First-principles data

[r2SCAN+rVV10] HfZrS2Se2 (P3m1): calculated band gap = 0.91 eV
[r2SCAN] Re2TaW (Fm-3m): calculated band gap = 0.00 eV
[HSE06] half-Heusler RhScTe: calculated band gap = 1.07 eV
[r2SCAN] AuPd6Te (Fm-3m): calculated band gap = 0.00 eV
[r2SCAN+rVV10] C6H13HgNO2Se (P21): calculated band gap = 3.84 eV
[r2SCAN] InSc3Zn2 (P4/mmm): calculated band gap = 0.00 eV
[HSE06] CrNbSe4 (P-6m2): calculated band gap = 0.00 eV
[r2SCAN] Ge2NbNi4 (P42/mnm): calculated band gap = 0.00 eV
[HSE06] zinc orthoborate (Pnnm): calculated band gap = 4.72 eV
[LAK] La5BiSe4 (I4/m): calculated band gap = 0.00 eV
[PBEsol+D3(BJ)] FNa3Te (Pm-3m), +1.5% biaxial strain in the (001) plane, other dimensions held: calculated band gap = 2.30 eV
[r2SCAN] Ba2O6RuSc (Fm-3m): calculated band gap = 0.74 eV
[PBEsol] ordered Zr0.25Ti0.75N (Cmmm): calculated band gap = 0.00 eV
[HSE06] Sr3TaAs3O (Pnma): calculated band gap = 1.85 eV
[HSE06] Cs3NaTe6U2 (C2/m): calculated band gap = 1.93 eV
[HISS] KH2I (Pmmn): calculated band gap = 5.64 eV